DFT results

According to DFT-HSE06, orthorhombic HgZn2S3 (Fdd2) has a unit-cell volume of 2085 Å³, a number of formula units Z of 16 and a volume per atom of 21.72 Å³.

At the DFT-r2SCAN level, orthorhombic RbAuSb (Cmcm) shows a unit cell volume (24 atoms) of 862.6 Å³.